Simulation summary

| compound | space group | method | net magnetic moment [μB/formula unit] |
|---|---|---|---|
| CoGa2VTe6 | P-3m1 | r²SCAN+rVV10 | 0.00 |